Computed values

Within DFT (PBEsol), InGaPoSe2 (space group Cc, monoclinic) is found to have a V/N of 31 A^3/atom. Within WC, Ti2Ir2Rh3Pt (space group Fmmm, orthorhombic) is found to have an average DOS within approximately ±0.4 eV of the Fermi level of 0.706 states/eV per atom. Sc4SeTe2 (space group R-3m, rhombohedral) was studied in r2SCAN meta-GGA, where its average DOS within approximately ±0.2 eV of the Fermi level equals 0.965 states/eV per atom. Within r2SCAN+rVV10, Cs3GeTe3 (space group C2/c, monoclinic) is found to have an elastic tensor component C11 of 28.3 GPa, an elastic tensor component C12 of 8.9 GPa, an elastic tensor component C13 of 8.8 GPa, an elastic tensor component C22 of 26.6 GPa, an elastic tensor component C23 of 4.9 GPa and an elastic tensor component C33 of 21.3 GPa.